Calculated properties

r2SCAN gives SrSn (Cmcm, #63) a resistivity at room temperature with current parallel to a of 41 micro-ohm cm, a ρ (I ∥ b) at room temperature of 100 micro-ohm cm and a c-axis resistivity at room temperature of 32 micro-ohm cm.
r2SCAN predicts that La₇Rh₃ (P6₃mc, #186) has a resistivity at room temperature with current parallel to a of 340 micro-ohm cm and a c-axis resistivity at room temperature of 240 micro-ohm cm.
PBEsol gives Co₂Pd (I4/mmm, #139) a resistivity at room temperature with current parallel to a of 2.8 micro-ohm cm and a c-axis resistivity at room temperature of 3.4 micro-ohm cm.
r2SCAN predicts that Sc2InS (R-3m) has a resistivity at room temperature with current parallel to a of 26 micro-ohm cm and a c-axis resistivity at room temperature of 39 micro-ohm cm.
r2SCAN gives V2GeC (P63/mmc) a resistivity at room temperature with current parallel to a of 28 micro-ohm cm and a c-axis resistivity at room temperature of 31 micro-ohm cm. In the lab, it shows a resistivity of 36 μΩ cm (300 K).